First-principles data

Crystal	Symmetry	Theory	Result
CoCu2F6	Cc	r²SCAN+U	lattice vibrational entropy at 50 K 19.8 J/(mol K); lattice vibrational entropy at 100 K 66.6 J/(mol K); lattice vibrational entropy at 200 K 157.5 J/(mol K); lattice vibrational entropy at 298 K 228.6 J/(mol K); lattice vibrational entropy at 600 K 372.6 J/(mol K); lattice vibrational entropy at 1000 K 484.2 J/(mol K)
Ge2NdNi	Cmcm	r²SCAN	E above hull 0.0 meV/atom; DOS at the Fermi level 0.42 per eV per atom; band value of the electronic specific heat coefficient 3.96 mJ/(mol K²); ρ 7.80 g cm⁻³